Calculated properties

Within r2SCAN+rVV10, C<sub>6</sub>H<sub>4</sub>Cl<sub>2</sub>N<sub>2</sub>NiS [Pmma, #51] is found to have a magnetization M of 0.00 μB per atom. Within DFT (r2SCAN), CaMgIn<sub>5</sub> [P4/mmm, #123] is found to have a volume of 26.2 Å³ per atom. Aluminum on the magnesium site (Al<sub>Mg</sub>) in Ba<sub>2</sub>Mg(BO<sub>3</sub>)<sub>2</sub> [R-3m, #166] was studied in hybrid DFT (HSE06), where its (+1/-1) thermodynamic transition level above the valence band edge equals 4.96 eV and its (+1/-1) thermodynamic transition level below the conduction band edge equals 1.65 eV. epsilon-Fe<sub>5</sub>Al<sub>8</sub> was studied in DFT (r2SCAN), where its shortest Fe–Fe bond length equals 2.48 angstrom and its NN Fe–Al separation equals 2.53 angstrom. Within r2SCAN+rVV10, TlNb<sub>2</sub>PS<sub>10</sub> [Pc, #7] is found to have an energy above the convex hull of 0.0 meV per atom, an atomisation energy per atom of 4.31 eV per atom, a density ρ of 3.86 g/cc and a ΔE<sub>f</sub> with SOC of -0.709 eV per atom. Within DFT (r2SCAN), MgPt<sub>7</sub>Bi<sub>2</sub>P<sub>2</sub> [I4/mmm, #139] is found to have a platinum 5d occupation number per atom of 9.0, a Pt 5d-band center vs. E<sub>F</sub> (occupied states) of -3.45 eV, a bismuth 6s occupation number per atom of 1.9, a Bi 6s-band center vs. E<sub>F</sub> (occupied states) of -10.99 eV, a bismuth 6p occupation number per atom of 3.0 and a Bi 6p-band center vs. E<sub>F</sub> (occupied states) of -3.47 eV. TmCuAl [P-62m, #189] was studied in DFT (r2SCAN), where its RMS Fermi speed equals 0.47 ×10⁶ m/s, its ω<sub>log</sub> equals 14 meV, its ħω̄_2 equals 19 meV, its electron-phonon coupling constant λ times mean square phonon energy equals 140 meV², its phonon energy at which the cumulative electron-phonon coupling λ(ω) reaches half its total equals 12 meV and its highest phonon energy ħω_max equals 40 meV. EuCu<sub>2</sub>Al<sub>3</sub> [P6/mmm, #191] was studied in hybrid DFT (HSE06) (remark: doubtful), where its mean density of states in a window of roughly ±0.2 eV centred on E<sub>F</sub> equals 0.278 states/eV per atom. Within r2SCAN+rVV10, amorphous Hf70Ti30 oxide (remark: a learned potential made the glass) is found to have a density ρ of 7.765 g/cc, a Young's modulus of 130.574 GPa, an average coordination number of the cations of 6.095, an avg. bond length of 2.058 angstrom and an E<sub>form</sub> of -3.592 eV per atom. La<sub>2</sub>Hf<sub>2</sub>O<sub>7</sub>(110) with a Cu<sub>2</sub>O(110) overlayer was studied in r2SCAN+rVV10, where its work of interfacial separation equals 1.33 J m-2, its shortest distance across the interface equals 1.80 angstrom and its interfacial dipole equals 1.45 eV. Ti<sub>4</sub>CuAgAl<sub>6</sub> [C2/m, #12] was studied in EAM (force field) (remark: doubtful: it relaxed to a cell whose proportions differ from the given one's by over 8%), where its lowest zone-center optical phonon frequency (negative if imaginary) equals 61.92 cm^-1. Within DFT (r2SCAN), Mg<sub>2</sub>PtAu [P4/mmm, #123] is found to have an average Bader charge of Mg of 1.63 e, an average Bader charge of Pt of -1.79 e and an average Bader charge of Au of -1.46 e.